Calculated properties

tetragonal Ba2F2Fe2OS2 (space group I4/mmm); HSE06 hybrid DFT (remark: doubtful); theoretical band gap: 1.98 eV
hexagonal KO12Se2V3 (space group P63); HSE06 hybrid DFT; theoretical band gap: 4.09 eV
tetragonal Al2AsP (space group P-4m2); HSE06 hybrid DFT; theoretical band gap: 1.91 eV
KHgN3O6 (space group R3); SCAN0; theoretical band gap: 3.90 eV
PbWS2Se2 (space group P-3m1); HSE06 hybrid DFT; theoretical band gap: 0.00 eV
NiAs-type titanium monosulfide; HSEsol; theoretical band gap: 0.00 eV
triclinic C12H10O4S2 (space group P-1); HSE06 hybrid DFT; theoretical band gap: 2.78 eV
cubic manganese iron rhodium germanide (MnFeRhGe) (space group F-43m); HSE06 hybrid DFT; theoretical band gap: 0.00 eV
chalcopyrite silver gallium telluride; GW (G₀W₀@r2SCAN); theoretical band gap: 1.41 eV [experiment: band gap = 1.32 eV (chalcopyrite, 298 K, direct)]
triclinic GeNiO5Ru (space group P-1); r2SCAN+U; theoretical band gap: 0.67 eV
monoclinic indium protactinium oxide (InPaO4) (space group C2/c); HSE06 hybrid DFT; theoretical band gap: 4.56 eV
InGa5AlP7 (space group R3m); r2SCAN meta-GGA; theoretical band gap: 1.61 eV
rhombohedral Lu6O12Te (space group R-3), at the lattice parameters of Sc6TeO12; HSE06 hybrid DFT; theoretical band gap: 5.10 eV
CsPaPo3 (space group Pm-3m); HSE06 hybrid DFT; theoretical band gap: 0.62 eV
MgSn4Se5 (space group R-3m), +1% biaxial strain in the (0001) plane; r2SCAN+SOC (remark: doubtful: so small a gap may close between the k-points); theoretical band gap: 0.07 eV
orthorhombic Ag2Ba2CdF2SeTe2 (space group Imm2); r2SCAN meta-GGA; theoretical band gap: 1.04 eV
orthorhombic Br2ClCs3 (space group Cmcm); r2SCAN meta-GGA; theoretical band gap: 4.92 eV
trigonal nickel perrhenate (space group P-3m1), +3% equibiaxial strain in (0001); PBEsol+DMFT; theoretical band gap: 3.62 eV
monoclinic potassium sodium scandium selenide (KNa2Sc3Se6) (space group Cm); r2SCAN meta-GGA; theoretical band gap: 1.73 eV
cubic thallium chloride (space group Pm-3m), structure from r2SCAN with the rVV10 vdW correction; HSE06 hybrid DFT; theoretical band gap: 2.75 eV [experiment: band gap = 3.22 eV (indirect)]
rhombohedral Sc2SiTe (space group R-3m), under biaxial strain of +2% in the (10-10) plane, other dimensions fixed; HSE03+SOC; theoretical band gap: 0.00 eV
zincblende germanium carbide; GLLB-SC; theoretical band gap: 2.66 eV
hexagonal B2Nb4SnTe (space group P-6m2), uniaxial [11-20] strain of -2.4%; HSE06 hybrid DFT; theoretical band gap: 0.00 eV
tetragonal palladium zinc sulfide (Pd5ZnS) (space group P4/mmm); HSE06 hybrid DFT; theoretical band gap: 0.00 eV